Computed values

Q: What does r2SCAN shifted to the HSE06 gap give for ordered MgSe₀.₂S₀.₈ (space group No. 139)?
A: The refractive index extrapolated to infinite wavelength is 2.27, the ε_∞ is 5.13, the 589 nm refractive index is 2.34, the optical birefringence (λ → ∞) is 0.002, the birefringence at a wavelength of 589 nm is 0.002 and the ν_d is 23.

Task: estimate the r2SCAN shifted to the HSE06 gap result for CeF₉Na₂Rb₃ (space group No. 164).
Answer: refractive index extrapolated to infinite wavelength 1.46, ε_∞ 2.12, 589 nm refractive index 1.47, optical birefringence (λ → ∞) 0.019, birefringence at a wavelength of 589 nm 0.022 and ν_d 50

Task: estimate the r2SCAN+rVV10 shifted to the HSE06 gap result for Cs₃Sr₂Te₆U (space group No. 12).
Answer: refractive index extrapolated to infinite wavelength 2.43, ε_∞ 5.89, 589 nm refractive index 2.41, optical birefringence (λ → ∞) 0.085, birefringence at a wavelength of 589 nm 0.291 and direct-transition absorption onset at α = 1 × 10⁴ cm⁻¹ 1.61 eV

Task: estimate the r2SCAN+rVV10 shifted to the HSE06 gap result for Bi₂Mg₂Sr (space group No. 12).
Answer: refractive index extrapolated to infinite wavelength 3.61, ε_∞ 13.0, 589 nm refractive index 4.85, optical birefringence (λ → ∞) 0.535, birefringence at a wavelength of 589 nm 1.382 and direct-transition absorption onset at α = 1 × 10⁴ cm⁻¹ 0.85 eV

Task: estimate the r2SCAN+rVV10 shifted to the HSE06 gap result for C₁₄H₂₂Cl₄N₂NiO₁₀ (space group No. 2).
Answer: refractive index extrapolated to infinite wavelength 1.66, ε_∞ 2.75, 589 nm refractive index 1.68, optical birefringence (λ → ∞) 0.145, birefringence at a wavelength of 589 nm 0.162 and ν_d 39

Task: estimate the r2SCAN+U shifted to the HSE06 gap result for CoGaRhO4 (space group P4122).
Answer: refractive index extrapolated to infinite wavelength 2.18, ε_∞ 4.77, 589 nm refractive index 2.25, optical birefringence (λ → ∞) 0.012, birefringence at a wavelength of 589 nm 0.017 and ν_d 22

Q: What does r2SCAN+rVV10 shifted to the HSE06 gap give for Ag₅Cl₈Cs (space group No. 2)?
A: The refractive index extrapolated to infinite wavelength is 4.44, the ε_∞ is 19.8, the 589 nm refractive index is 1.31, the optical birefringence (λ → ∞) is 3.227, the birefringence at a wavelength of 589 nm is 1.109 and the direct-transition absorption onset at α = 1 × 10⁴ cm⁻¹ is 0.50 eV.

Task: estimate the r2SCAN+rVV10 shifted to the HSE06 gap result for CdCl₆LiY (space group No. 163).
Answer: refractive index extrapolated to infinite wavelength 1.80, ε_∞ 3.23, 589 nm refractive index 1.83, optical birefringence (λ → ∞) 0.020, birefringence at a wavelength of 589 nm 0.021 and ν_d 38